Q: What does r2SCAN+U give for CrPaF6 in I4/mmm?
A: The mean Bader charge (Cr) is 1.68 e, the mean Bader charge (Pa) is 2.91 e and the mean Bader charge (F) is -0.77 e.

Q: What does r2SCAN shifted to the HSE06 gap give for In6PoO12 in R-3?
A: The refractive index at long wavelengths is 2.12, the electronic permittivity is 4.51, the refractive index at 589 nm is 2.27, the birefringence at long wavelengths is 0.045, the birefringence at 589 nm is 0.057 and the onset of direct absorption at 1 per μm is 2.49 eV.

Q: What does r2SCAN+rVV10 give for LaOF(100)/SrY2O4(001)?
A: The work of separation is 1.14 J/m², the shortest distance across is 2.26 Å and the interface dipole is -1.17 eV.

Task: estimate the HISS result for rhombohedral SrTaN2 in No. 166.
Answer: lowest optical phonon at the zone centre (negative if imaginary) 117.2 cm⁻¹

Task: estimate the r2SCAN result for HfZr2Ni4Bi2Sb2 in I-42m (at 300 K).
Answer: lattice thermal conductivity (a) 6.8 W/(m K), lattice thermal conductivity (b) 6.8 W/(m K) and lattice thermal conductivity (c) 6.7 W/(m K)

Q: What does r2SCAN give for TiMo7 in P4/mmm?
A: The energy of formation is -0.1 eV per atom.

Q: What does r2SCAN give for orthorhombic RhPtZnIn in No. 47?
A: The states at the Fermi level is 0.24 per eV per atom.

Q: What does r2SCAN with HSE06 band edges give for the Al_{Ti} defect in orthorhombic PZT 20/80 (Pb5ZrTi4O15) in No. 35 (Wyckoff position 4e at (0, 0.1, 0.45))?
A: The emission width at 300 K (electron capture at charge 0) is 0.55 eV.

Task: estimate the r2SCAN+rVV10 result for tetragonal Ba8Sb5I in No. 82.
Answer: mean electron mass 0.63 electron masses

Task: estimate the r2SCAN result for hexagonal Hf2BiAs in No. 194.
Answer: interband ε2 (0.5 eV) 57, interband ε2 (0.75 eV) 42, interband ε2 (1 eV) 33, interband ε2 (1.25 eV) 28, interband ε2 (1.5 eV) 21 and interband ε2 (2 eV) 14

Task: estimate the G0W0@PBEsol result for tetragonal Cu6Zn6Al in No. 139 (start: PBEsol).
Answer: lifetime of holes at 2 eV by G0W0 from PBEsol 18.1 fs, inelastic mean free path of holes at 2 eV by G0W0 from PBEsol 9.5 nm and inelastic mean free path of electrons at 5 eV by G0W0 from PBEsol 4.8 nm

Task: estimate the r2SCAN with HSE06 band edges result for the V_{O} defect in orthorhombic Zr3O3N2 in No. 63 (8f site, fractional coordinates 0, 0.04, 0.12) (remark: further charges may be stable).
Answer: zero phonon line (hole capture at charge +1) 2.25 eV

Q: What does r2SCAN+U give for Mg3V4(PO4)6 in P-1?
A: The electrons per atom (filled shells, V 3d) is 3.1, the band centre from the valence band top (filled shells, V 3d) is -2.15 eV, the electrons per atom (filled shells, P 3p) is 1.0, the band centre from the valence band top (filled shells, P 3p) is -6.63 eV, the electrons per atom (filled shells, O 2p) is 5.1 and the band centre from the valence band top (filled shells, O 2p) is -4.37 eV.

Q: What does r2SCAN+rVV10 give for Y3MgC3 in Pmma?
A: The layer thickness between outermost nuclei is 10.52 Å, the layer spacing in the crystal is 10.64 Å and the shortest contact between layers is 3.53 Å.

Task: estimate the r2SCAN result for a WIr/Si(100) Schottky junction.
Answer: interface energy -0.02 J/m²

Task: estimate the HSE06 result for cubic Mn2Am2O7 in No. 227.
Answer: calculated gap of one spin 4.44 eV

Q: What does r2SCAN with HSE06 band edges give for an YIn3/BeTe(110) Schottky junction (remark: this method failed its lab check)?
A: The electron barrier is 1.63 eV and the hole barrier is 0.78 eV.

Task: estimate the r2SCAN result for cubic Y12Cu6Ga in No. 204.
Answer: elastic constant (C11) 93.0 GPa, elastic constant (C12) 41.1 GPa and elastic constant (C44) 31.2 GPa

Q: What does r2SCAN give for YScFe4B4 in P4/mmm?
A: The largest spin moment within a sphere is 1.85 μB and the best other order less best altermagnet is -328 meV per magnetic atom.

Q: What does r2SCAN shifted to the HSE06 gap give for monoclinic Ba2SnIr3O12 in No. 5?
A: The calculated onset above band gap is 0.01 eV, the onset of direct absorption at 10 per μm is 1.14 eV, the direct absorption at 589 nm is 47 per μm and the efficiency of an ideal solar cell 0.5 μm thick by direct absorption is 32.9 %.

Q: What does r2SCAN give for HfTi2Nb2 in P21/m?
A: The states at the Fermi level per eV per atom of its element (Hf 5d) is 0.65, the states at the Fermi level per eV per atom of its element (Ti 3d) is 0.90 and the states at the Fermi level per eV per atom of its element (Nb 4d) is 0.82.

Task: estimate the r2SCAN with HSE06 band edges result for the Cd_{Ga} defect in wurtz-stannite AgCd2GaS4 (under the most favorable growth conditions for the defect).
Answer: formation energy with Fermi level at valence band top (charge +1) 1.63 eV, formation energy with Fermi level at valence band top (charge 0) 1.11 eV and formation energy with Fermi level at valence band top (charge -1) 1.79 eV

Task: estimate the HSEsol result for orthorhombic Ba2SmInTe5 in No. 36 (remark: 4f levels left out).
Answer: calculated least direct gap 1.32 eV

Task: estimate the r2SCAN result for tetragonal CaY3Zn4 in No. 123.
Answer: interband ε2 (3 eV) 12 and interband ε2 (5 eV) 4.5

Q: What does optB86b-vdW give for monoclinic BeAt2 in No. 15?
A: The calculated band gap is 3.2 eV.

Q: What does r2SCAN give for monoclinic HgPd3Au4Po4Te6 in No. 12?
A: The energy of formation is -0.1 eV per atom.

Q: What does r2SCAN shifted to the HSE06 gap give for monoclinic Ba3Sr2CaO6 in No. 12?
A: The onset of direct absorption at 1 per μm is 3.98 eV, the calculated onset above band gap is 0.03 eV, the onset of direct absorption at 10 per μm is 4.83 eV, the direct absorption at 589 nm is 0.00 per μm and the efficiency of an ideal solar cell 0.5 μm thick by direct absorption is 0.0 %.

Q: What does r2SCAN give for tetragonal Ca2Ag3Al4Sn in No. 115?
A: The interband ε2 (3 eV) is 14 and the interband ε2 (5 eV) is 4.7.

Q: What does r2SCAN give for monoclinic Ba2Y(BO3)2Cl in No. 11?
A: The density is 4.47 g/cm³, the energy above competing phases is -12 meV/atom and the cohesive energy is 6.44 eV/atom.

Q: What does r2SCAN give for monoclinic Sc2Pt3Cu2 in No. 12?
A: The mean Bader charge (Sc) is 1.69 e, the mean Bader charge (Pt) is -1.14 e and the mean Bader charge (Cu) is 0.01 e.

Q: What does r2SCAN give for orthorhombic LaInGaSn in No. 47?
A: The mean Bader basin volume (La) is 22.9 Å³, the mean Bader basin volume (In) is 26.0 Å³, the mean Bader basin volume (Ga) is 23.9 Å³ and the mean Bader basin volume (Sn) is 29.6 Å³.

Q: What does r2SCAN give for orthorhombic Ba4SrRh2Pd2Ge4H5F in No. 44?
A: The ratio of the middle to the lowest plasma frequency is 10.2.